Computed values

r²SCAN+rVV10 predicts that Cl6NpSc (space group C2/m) has an E_hull of 87 meV/atom, an energy of cohesion of 4.56 eV/atom, a mass per unit volume of 3.74 g/cm^3 and a formation enthalpy with spin-orbit coupling of -2.404 eV/atom.